First-principles data

DFT-r2SCAN run on PtP2O6 (space group No. 53), temperature: 300 K finished: phonon frequency at which cumulative κ_lat reaches 50% of the total = 64 1/cm, phonon frequency at which cumulative κ_lat reaches 90% of the total = 170 1/cm
r2SCAN+rVV10 run on C2H6N2O (space group No. 19) finished: electron DOS effective mass = 1.3 m_e, effective density of states at the conduction band edge at 300 K = 3.5e+19 cm^-3, CB1–CB2 separation = 0.31 eV, hole eff. mass = 5.3 m_e, density of states effective mass of holes = 7.7 m_e, Nv at 300 K = 5.3e+20 cm^-3
r2SCAN+rVV10 run on AuYCaTe2Se (space group No. 63) finished: shear modulus μ = 21.5 GPa, modulus of elasticity = 56.7 GPa, Poisson's ratio = 0.32, theoretical density = 6.80 g cm⁻³, bulk modulus = 51.8 GPa, universal anisotropic index = 0.29
r2SCAN + spin-orbit coupling run on GaMg2BiO6 (space group No. 146), conduction-band electrons finished: S (900 K, doping 1e+18 cm⁻³) = -518 μV/K, S (900 K, doping 1e+19 cm⁻³) = -322 μV/K, S (900 K, doping 1e+20 cm⁻³) = -146 μV/K
r2SCAN+rVV10 run on Zn2LiCsCl6 (space group No. 15) finished: unsigned quadrupole coupling constant (QCC) of Li = 0.115 MHz, frequency of the uppermost Li NQR line = 0.065 MHz, zz component of the Zn electric-field-gradient tensor in its principal axis system = -4.16 ×10²¹ V/m², electric field gradient asymmetry η at the zinc nucleus = 0.73, unsigned quadrupole coupling constant (QCC) of Zn = 12.3 MHz, frequency of the uppermost Zn NQR line = 3.40 MHz
DFT-r2SCAN run on Al2GaNb (space group No. 119) finished: position of the reflectivity dip = 520 nm, reflectivity at the dip wavelength = 50 %
r2SCAN+rVV10 run on BiTlLi2Cl6 (space group No. 148) finished: energy offset between the first and second valence bands = 1.12 eV
DFT-r2SCAN run on RuWTa14 (space group No. 65) finished: shear modulus μ = 72.0 GPa, modulus of elasticity = 194 GPa, Poisson's ratio = 0.35, theoretical density = 16.7 g cm⁻³, bulk modulus = 216 GPa, universal anisotropic index = 0.04
HSE06 + spin-orbit coupling run on SnSrGeO5 (space group No. 15), valence-band holes finished: S (600 K, doping 1e+18 cm⁻³) = 763 μV/K, S (600 K, doping 1e+19 cm⁻³) = 564 μV/K, S (600 K, doping 1e+20 cm⁻³) = 366 μV/K, S (600 K, doping 1e+21 cm⁻³) = 165 μV/K
DFT-r2SCAN run on Ag2Ga2STe3 (space group C2), at 1.5 GPa finished: wavenumber of the lowest-lying optical phonon at the Brillouin zone centre (negative if imaginary) = 22.64 1/cm
DFT-r2SCAN run on Rh5GeSi2 (space group No. 55) finished: V/N = 13.6 A^3/atom
DFT-r2SCAN run on AlMoZr2 (space group No. 123) finished: calculated bandgap = 0.00 eV
r2SCAN+U run on CaFeVP4O14 (space group No. 1) finished: electron DOS effective mass = 15 m_e, effective density of states at the conduction band edge at 300 K = 1.5e+21 cm^-3, ΔE to next CB (same spin) = 0.01 eV, energy offset to the CBM of the other spin channel = 0.81 eV, density of states effective mass of holes = 21 m_e, Nv at 300 K = 2.5e+21 cm^-3
DFT-r2SCAN run on La3Ir2B2N3 (space group I4/mmm) finished: ρλ figure of merit along the worst transport axis = 49.1 ×10⁻¹⁶ Ω m²
DFT (LDA) run on Ta4AlW5 (space group P4/mmm), +1% biaxial strain in the (001) plane finished: density of electronic states g(E) within roughly 0.2 eV on either side of the Fermi level = 0.701 states/eV per atom
DFT-HSE06 run on PdK2Te2 (space group No. 71) finished: highest principal lattice thermal conductivity at 300 K from the Peierls–Boltzmann equation with the HSE06 hybrid functional = 2.80 W/(m K)
r2SCAN+rVV10 run on C12H19BiCl2N2 (space group No. 2) finished: zz component of the Bi electric-field-gradient tensor in its principal axis system = -131 ×10²¹ V/m², electric field gradient asymmetry η at the bismuth nucleus = 0.08, unsigned quadrupole coupling constant (QCC) of Bi = 1341 MHz, frequency of the uppermost Bi NQR line = 223 MHz
DFT-r2SCAN run on AuSbSe (space group Pm) finished: calculated bandgap = 0.00 eV
WC run on ZnTiO3 (space group I4/mcm) (remark: doubtful) finished: hole eff. mass (directional harmonic avg.) = 0.601 m_e
r2SCAN with HSE06 band edges run on NbLi4KO5 (space group No. 2), potassium vacancy (remark: further charges may be stable) finished: number of unpaired electrons per defect of charge 0 = 1, number of unpaired electrons per defect of charge -1 = 0.00
r2SCAN + spin-orbit coupling run on HgCuAgSiS4 (space group No. 82), conduction-band electrons (remark: The undoped crystal's own electrons and holes change the coefficient by 10 μV/K or more up to 10¹⁸ per cm³ at 900 K, and the second set's often at heavier doping and lower temperature too. Those values hang on the gap, and on giving electrons and holes the same relaxation time. r2SCAN usually makes a gap too narrow. HSE06 gives these bands a gap of 1.45 eV) finished: highest power factor normalised by the relaxation time at 300 K = 6.0 ×10¹⁰ W/(m K² s), highest power factor normalised by the relaxation time at 600 K = 17 ×10¹⁰ W/(m K² s), highest power factor normalised by the relaxation time at 900 K = 30 ×10¹⁰ W/(m K² s)
HSE06+D3 run on L10 HgPt finished: ΔHf = -0.18 eV per atom
DFT-r2SCAN run on GaCe3 (space group No. 221) finished: Re(ε) at 633 nm = -9.0, imaginary part of the dielectric function at 633 nm = 30
r2SCAN+U run on IrNiBa2O6 (space group No. 156), neutral oxygen vacancy finished: change in total cell magnetization due to one vacancy = 1.08 μB
DFT-HSE06 run on Ag3AsS4 (space group No. 121) finished: calculated minimum direct band gap = 1.51 eV, calculated band gap with SOC = 1.48 eV
the study of adsorption in BEEF-vdW (on RPBE's structures) run on BiHf2 (space group No. 12), (001) surface finished: standard deviation of the hydrogen adsorption energy over the BEEF-vdW ensemble = 0.07 eV, standard deviation of the chlorine adsorption energy over the BEEF-vdW ensemble = 0.16 eV, spread of the difference between the H* and Cl* binding energies across the BEEF-vdW ensemble = 0.15 eV
DFT-PBEsol run on Al4CuAg2Pt (space group No. 156) finished: wavenumber of the lowest-lying optical phonon at the Brillouin zone centre (negative if imaginary) = 24.34 1/cm
r2SCAN+U run on CoGe(BO3)2 (space group R-3), at 300 K finished: 50% thermal conductivity accumulation frequency at 100 nm grain size = 139 1/cm, 90% thermal conductivity accumulation frequency at 100 nm grain size = 298 1/cm
DFT-r2SCAN run on CuPt2Rh (space group No. 65) finished: ρλ figure of merit along the worst transport axis = 6.78 ×10⁻¹⁶ Ω m²
DFT-r2SCAN run on Mo6Ti18N23 (space group No. 47) finished: net magnetic moment μ = 0.00 μB/atom
r2SCAN + spin-orbit coupling run on CeSe2O6 (space group No. 14) finished: valence-band spin splitting Δv = 0.00 meV, valence-band spin-splitting coefficient α = 0.00 eV Å, spin-splitting energy ΔE (CB) = 0.00 meV, coefficient α of the linear-in-k spin splitting in the conduction band = 0.00 eV Å
DFT-PBEsol run on CdMn3Ge2 (space group No. 191) finished: bulk modulus B = 109 GPa